Computed values

* Mn2FePt4Ga (I4/mmm), transition: Néel: PBE force theorem, Monte Carlo Néel temperature by the force theorem 833 K